| Crystal | Symmetry | Functional | Result |
|---|---|---|---|
| InPd$_{9}$Hf$_{2}$ | P4/mmm, tetragonal | r2SCAN | absorptive part of the interband relative permittivity at 3 eV 18; absorptive part of the interband relative permittivity at 5 eV 7.6 |
| Ga$_{2}$PdRhLa | I-4m2, tetragonal | r2SCAN | absorptive part of the interband relative permittivity at 0.5 eV 50; absorptive part of the interband relative permittivity at 0.75 eV 46; absorptive part of the interband relative permittivity at 1 eV 32; absorptive part of the interband relative permittivity at 1.25 eV 22; absorptive part of the interband relative permittivity at 1.5 eV 18; absorptive part of the interband relative permittivity at 2 eV 15 |
| LaZnSi | I-4m2 | r2SCAN | absorptive part of the interband relative permittivity at 0.5 eV 42; absorptive part of the interband relative permittivity at 0.75 eV 19; absorptive part of the interband relative permittivity at 1 eV 20; absorptive part of the interband relative permittivity at 1.25 eV 19; absorptive part of the interband relative permittivity at 1.5 eV 17; absorptive part of the interband relative permittivity at 2 eV 18 |
| Zr2WRu5B2 | P4/mbm | r2SCAN | absorptive part of the interband relative permittivity at 0.5 eV 6.4; absorptive part of the interband relative permittivity at 0.75 eV 8.3; absorptive part of the interband relative permittivity at 1 eV 13; absorptive part of the interband relative permittivity at 1.25 eV 20; absorptive part of the interband relative permittivity at 1.5 eV 29; absorptive part of the interband relative permittivity at 2 eV 35 |
| MnMo$_{4}$V$_{5}$ | P4/mmm, tetragonal | r2SCAN | absorptive part of the interband relative permittivity at 0.5 eV 112; absorptive part of the interband relative permittivity at 0.75 eV 58; absorptive part of the interband relative permittivity at 1 eV 40; absorptive part of the interband relative permittivity at 1.25 eV 41; absorptive part of the interband relative permittivity at 1.5 eV 32; absorptive part of the interband relative permittivity at 2 eV 28 |
| AlCa$_{2}$Si$_{2}$ | P4/mbm, tetragonal | r2SCAN | absorptive part of the interband relative permittivity at 0.5 eV 24; absorptive part of the interband relative permittivity at 0.75 eV 16; absorptive part of the interband relative permittivity at 1 eV 18; absorptive part of the interband relative permittivity at 1.25 eV 22; absorptive part of the interband relative permittivity at 1.5 eV 18; absorptive part of the interband relative permittivity at 2 eV 12 |
| NbMo | Pm-3m | r2SCAN | absorptive part of the interband relative permittivity at 0.5 eV 47; absorptive part of the interband relative permittivity at 0.75 eV 32; absorptive part of the interband relative permittivity at 1 eV 27; absorptive part of the interband relative permittivity at 1.25 eV 29; absorptive part of the interband relative permittivity at 1.5 eV 27; absorptive part of the interband relative permittivity at 2 eV 19 |
| PdMg$_{2}$Si | R3m, rhombohedral | r2SCAN | absorptive part of the interband relative permittivity at 0.5 eV 14; absorptive part of the interband relative permittivity at 0.75 eV 5.4; absorptive part of the interband relative permittivity at 1 eV 4.7; absorptive part of the interband relative permittivity at 1.25 eV 9.5; absorptive part of the interband relative permittivity at 1.5 eV 11; absorptive part of the interband relative permittivity at 2 eV 9.9 |
| GaTh$_{2}$ | I4/mcm, tetragonal | r2SCAN | absorptive part of the interband relative permittivity at 3 eV 9.7; absorptive part of the interband relative permittivity at 5 eV 5.2 |
| Ca2Pd | P-62m | r2SCAN | absorptive part of the interband relative permittivity at 3 eV 5.1; absorptive part of the interband relative permittivity at 5 eV 4.1 |
| GaMn$_{2}$Ti$_{3}$ | P4/mmm, tetragonal | r2SCAN | absorptive part of the interband relative permittivity at 3 eV 27; absorptive part of the interband relative permittivity at 5 eV 10 |
| monoclinic silver telluride | - | r2SCAN | absorptive part of the interband relative permittivity at 0.5 eV 3.6; absorptive part of the interband relative permittivity at 0.75 eV 3.4; absorptive part of the interband relative permittivity at 1 eV 3.5; absorptive part of the interband relative permittivity at 1.25 eV 4.8; absorptive part of the interband relative permittivity at 1.5 eV 7.3; absorptive part of the interband relative permittivity at 2 eV 12 |
| InRuTh | C2/m, monoclinic | r2SCAN | absorptive part of the interband relative permittivity at 0.5 eV 70; absorptive part of the interband relative permittivity at 0.75 eV 44; absorptive part of the interband relative permittivity at 1 eV 28; absorptive part of the interband relative permittivity at 1.25 eV 30; absorptive part of the interband relative permittivity at 1.5 eV 26; absorptive part of the interband relative permittivity at 2 eV 21 |
| L10 AuCu | - | r2SCAN | absorptive part of the interband relative permittivity at 0.5 eV 13; absorptive part of the interband relative permittivity at 0.75 eV 11; absorptive part of the interband relative permittivity at 1 eV 5.2; absorptive part of the interband relative permittivity at 1.25 eV 2.5; absorptive part of the interband relative permittivity at 1.5 eV 1.9; absorptive part of the interband relative permittivity at 2 eV 7.0 |
| GaPtPd$_{2}$ | Fmmm, orthorhombic | r2SCAN | absorptive part of the interband relative permittivity at 0.5 eV 52; absorptive part of the interband relative permittivity at 0.75 eV 39; absorptive part of the interband relative permittivity at 1 eV 32; absorptive part of the interband relative permittivity at 1.25 eV 34; absorptive part of the interband relative permittivity at 1.5 eV 31; absorptive part of the interband relative permittivity at 2 eV 30 |
| Al$_{2}$Pd$_{7}$Sr$_{3}$ | R-3m, rhombohedral | r2SCAN | absorptive part of the interband relative permittivity at 3 eV 9.0; absorptive part of the interband relative permittivity at 5 eV 4.7 |